Simulation summary

1. ordered LaTa0.5Nb0.5O4 (space group #8): DFT-r2SCAN me* 1.13 mₑ
2. Ag3Sn (space group #194): r2SCAN, from the Fermi surface mean free-carrier plasma frequency ωpl 6.25 eV
3. Nb4S4Ta (space group #87): DFT-PBEsol formation enthalpy -0.98 eV atom⁻¹
4. RbPb (space group I41/acd): DFT-r2SCAN elastic constant C11 18.1 GPa, elastic constant C12 8.3 GPa, elastic constant C13 7.2 GPa, elastic constant C33 23.5 GPa, elastic constant C44 7.6 GPa, elastic constant C66 8.0 GPa
5. BaLaMgO6Ta (space group #12): DFT-r2SCAN crystal density 7.31 g/cm3, energy above the lowest-energy combination of other phases 0 meV atom⁻¹, cohesion energy 6.66 eV atom⁻¹
6. AgAuPd (space group #107): DFT-r2SCAN CIELAB lightness 81, a* 0.00, CIE b* 6, colour coordinate C* (CIELAB) 6
7. Br3MnRb (space group #194): r2SCAN+U+rVV10 E_above_hull 0.0 meV atom⁻¹, crystal density 4.13 g/cm3 [measured: density = 4 g/cm³ (CsNiCl3 type, X-ray diffraction)]
8. Hg2IrO6Rb2 (space group #2): DFT-r2SCAN splitting between the top valence band and the next same-spin band 0.02 eV
9. C17H15ClCuN2O2 (space group #2): r2SCAN+rVV10 hole effective mass along the a axis 1.4 mₑ, effective hole mass at 3 degrees from the direction perpendicular to the a–c plane 47 mₑ
10. Ba2N15Rb (space group #13): DFT-r2SCAN static dielectric constant 7.9
11. NiPdY2 (space group #26): DFT-r2SCAN elastic constant C44 28.5 GPa, elastic constant C55 31.0 GPa, elastic constant C66 37.7 GPa
12. Hf3N8NbSc4 (space group #166): DFT-r2SCAN average QTAIM charge of Sc 1.79 e, average QTAIM charge of Hf 2.17 e, average QTAIM charge of Nb 1.81 e, average QTAIM charge of N -1.93 e
13. Ba2O5Sc2 (space group #55): DFT-HSE06 high-frequency dielectric constant 3.85, refractive index 1.96, birefringence magnitude 0.019, optical reflectivity at photon energies below Eg 0.105, electronic part of the polarisability (αel) 16.4 Å³ per formula unit
14. F4HgPd (space group #14): r2SCAN shifted to the HSE06 gap computed onset–gap separation (E_onset − E_gap) 0.58 eV, photon energy hν at the 10 per micron onset of direct absorption 3.47 eV, linear absorption coefficient (direct transitions, 589 nm) 0.00 per μm, ideal solar conversion efficiency of a 0.5 micron thick PV cell without phonon-assisted absorption 5.2 %
15. Ga6Pt7Sc4 (space group #229): DFT-r2SCAN volume 16.4 A^3/atom
16. Ho2PoS2 (space group #71): HSE06+D3 crystal density 6.90 g/cm3, energy above the lowest-energy combination of other phases 79 meV atom⁻¹